{"compound": "Zr2CoNi", "space_group": "No. 225", "method": "r2SCAN", "cell volume (16 atoms) [Å³]": 263.0}
{"compound": "SrUBr6", "space_group": "No. 15", "method": "r2SCAN+rVV10", "cell volume V (Z = 4) [Å³]": 1206}
{"compound": "BeCdSi2P4", "space_group": "I-4", "method": "PBEsol", "unit-cell volume (16 atoms) [Å³]": 298.3}
{"compound": "Cd2GeSe4", "space_group": "I-42m", "method": "HSE06", "unit-cell volume [Å³]": 406.7, "number of formula units Z": 2}
{"compound": "InGaPSb", "space_group": "P3m1", "method": "SCAN+rVV10", "unit cell volume [Å³]": 107.8, "number of formula units Z": 1, "volume per atom [Å³]": 26.96}
{"compound": "Ta2Ag9Ni", "space_group": "No. 123", "method": "SevenNet-0 (machine-learned potential)", "remark": "doubtful: it relaxed to a cell whose proportions differ from the given one's by over 8%", "cell volume V [Å³]": 210.8, "number of formula units Z": 1}
{"compound": "melilite-type Pr2Be2GeO7", "method": "r2SCAN", "cell volume [Å³]": 286.6, "number of atoms in the cell": 24}
{"compound": "Bi2O2Se", "space_group": "No. 139", "method": "PW91", "cell volume (Z = 2) [Å³]": 190.3, "volume per atom [Å³]": 19.03}
{"compound": "Sr2GaVN4", "space_group": "No. 99", "method": "PBEsol", "conventional cell volume [Å³]": 109.8, "number of formula units Z": 1}
{"compound": "Y2Ge5", "space_group": "Pmmn", "method": "r2SCAN", "conventional cell volume [Å³]": 294.2, "number of formula units Z": 2}
{"compound": "Ca3InSbTe3", "space_group": "Pm-3m", "method": "r2SCAN+rVV10", "volume of the conventional unit cell [Å³]": 249.6, "number of formula units Z": 1}
{"compound": "CoNi2Si6", "space_group": "I4/mmm", "method": "PBEsol", "cell volume (18 atoms) [Å³]": 229.1}
{"compound": "VMoW2O10", "space_group": "No. 8", "method": "PBEsol", "unit-cell volume (Z = 2) [Å³]": 357.4}
{"compound": "La2O2Te", "space_group": "No. 139", "method": "r2SCAN0", "volume of the conventional unit cell (10 atoms) [Å³]": 222.9}
{"compound": "CuMgO2", "space_group": "No. 67", "method": "r2SCAN+U", "unit-cell volume (16 atoms) [Å³]": 151.2}
{"compound": "Hf4Bi3Sb5", "space_group": "Fmm2", "method": "HSE12s+SOC", "unit cell volume (48 atoms) [Å³]": 1198}
{"compound": "CrV2ZnN", "space_group": "No. 123", "method": "AM05", "conventional cell volume [Å³]": 56.82, "number of formula units Z": 1}
{"compound": "Rb2CrF5", "space_group": "No. 62", "method": "r2SCAN+U", "volume of the unit cell (Z = 4) [Å³]": 516.2}
{"compound": "ScLa", "space_group": "No. 187", "method": "PBEsol", "cell volume V (Z = 1) [Å³]": 56.98, "volume per atom [Å³]": 28.49}
{"compound": "Ni2SnO4", "space_group": "No. 227", "method": "r2SCAN+U", "cell volume V (Z = 8) [Å³]": 625.0, "volume per atom [Å³]": 11.16}
{"compound": "ErGd2Rh13C2", "space_group": "No. 191", "method": "PBE+U", "cell volume [Å³]": 284.9, "number of atoms in the cell": 18}
{"compound": "W2CuPt", "space_group": "Pmm2", "method": "SevenNet-l3i5 (machine-learned potential)", "cell volume V [Å³]": 59.56, "number of atoms in the cell": 4, "volume per atom [Å³]": 14.89}
{"compound": "TiCoCuAl", "space_group": "No. 25", "method": "EAM (force field)", "remark": "doubtful: it relaxed to a cell whose proportions differ from the given one's by over 8%", "cell volume [Å³]": 57.09, "number of atoms in the cell": 4}
{"compound": "Mo3ReSb4O4F36", "space_group": "No. 1", "method": "r2SCAN+rVV10", "cell volume (Z = 1) [Å³]": 677.8}
{"compound": "SiGe", "space_group": "No. 166", "method": "LDA", "cell volume (hexagonal axes) [Å³]": 247.2, "number of formula units Z": 6, "volume per atom [Å³]": 20.60}
{"compound": "B2NP", "space_group": "No. 31", "method": "PET-MAD-S 1.6 (machine-learned potential)", "conventional cell volume (Z = 2) [Å³]": 69.44}
{"compound": "GdPtAl", "space_group": "Pnma", "method": "PBE+U", "unit cell volume (Z = 4) [Å³]": 243.8, "volume per atom [Å³]": 20.32}
{"compound": "bcc Ta", "method": "r2SCAN", "cell volume [Å³]": 36.17, "number of atoms in the cell": 2, "volume per atom [Å³]": 18.09}
{"compound": "LiFeF4", "space_group": "No. 65", "method": "PBE0", "unit-cell volume [Å³]": 133.0, "number of atoms in the cell": 12}
{"compound": "K4WO5", "space_group": "I4", "method": "HSE06", "cell volume V [Å³]": 361.8, "number of formula units Z": 2}
{"compound": "ordered Si0.5Sn0.5", "space_group": "No. 166", "method": "PBEsol", "cell volume V (hexagonal axes, 12 atoms) [Å³]": 320.3}
{"compound": "AgMnSe2", "space_group": "I-42d", "method": "LDA", "remark": "not the ground state", "unit-cell volume (Z = 4) [Å³]": 351.1}